Simulation summary

Crystal  Space group  Functional  Remark  Result
AlMoO₄  Cmmm  r2SCAN+U  -  magnetic moment per formula unit 0.00 μB
GdNbO₄  P2/c  r2SCANh  other calculations of this phase find no net moment  net moment per formula unit 7.00 μB
NbVSi₄  P2  r²SCAN  -  total spin moment 0.00 μB/formula unit
CeMgInBr6  P-31c  r2SCAN+U  -  total magnetic moment 1.00 μB per formula unit
Ca₂RhSi₂  C2/m  r²SCAN  -  net moment per formula unit 0.00 μB
Ba₂CuSeO₆  Fm3̄m  GGA-PBEsol  another spin order may be lower  total spin moment 1.00 μB/formula unit
LaHfO₂(AsO₄)  P2₁/c  r2SCAN+rVV10  -  magnetic moment 0.00 μB/formula unit
InGaHf₂N₂Cl₂  P3̄  r²SCAN  -  total spin moment per formula unit 0.00 μB
ZnSn₃O₇  P2/m  HSE  -  magnetic moment 0.00 μB/formula unit
NaYSi  Cmcm  r2SCAN+rVV10  -  magnetic moment per formula unit 0.23 μB
RbLiTi₄O₈  F4̄3m  RPBE  another spin order may be lower  magnetic moment 1.12 μB/formula unit
Zr₆NbN₇  R3̄  GGA-PBEsol  -  net magnetic moment 0.00 μB per formula unit
ZnBe2S3  Cmc21  HSE  -  magnetic moment per formula unit 0.00 μB
CrMoF₇  P1  r2SCAN+U+rVV10  -  total spin moment per formula unit 0.00 μB
WVO₄  Pna2₁  PBE+U  -  total magnetic moment per formula unit 3.0 μ_B
ZnAu₂SiO₄  P4₂/nnm  r²SCAN  -  total spin moment 0.00 μB per formula unit
CsIn₂TiBr₆  Cm  r2SCAN+U+rVV10  -  net magnetic moment 0.00 μB/formula unit
Eu2Ni3Si5  Ibam  GGA-PBE  -  total magnetic moment 0.00 μB per formula unit
RbGaVF₆  P312  r2SCAN+U  -  total magnetic moment per formula unit 0.00 μB
LuHfIrZn  P4/nmm  r²SCAN  -  total magnetic moment 0.00 μB/formula unit
LaNiO₂  R3̄m  HSE  another spin order may be lower  net moment per formula unit 1.0 μB
MnCoP₂  Pmn2₁  r²SCAN  the magnetic order is undecided  total magnetic moment per formula unit 0.00 μ_B
NaCl-type NdS  -  HSE  other calculations of this phase find no net moment  magnetic moment 3.10 μB/formula unit
SrCa₂Ni₉  R3̄m  GGA-PBEsol  -  net magnetic moment 2.39 μB per formula unit
CaSnS₃  R3̄  r2SCAN+rVV10  -  net moment 0.00 μB/formula unit
Y3Zr2N4  P-3m1  r2SCAN+rVV10  -  total magnetic moment per formula unit 0.00 μB
Ag2PdBr6  P-31m  HSEsol  -  magnetic moment 0.00 μB per formula unit
SrSiN₂  C2/c  r²SCAN  -  magnetic moment 0.00 μB/formula unit
Ca₄Ni₅As₅  Cmcm  GGA-PBE  -  total magnetic moment 0.01 μB per formula unit
L12-ordered CoNi₃  -  r²SCAN  -  net moment 4.18 μB/formula unit
SnReSSe₃  Pm  MS-PBEl  another spin order may be lower  total magnetic moment 1.08 μB per formula unit
Nb₁₀V₁₄GaSn₇H₂  Pmm2  r²SCAN  -  total magnetic moment per formula unit 0.11 μ_B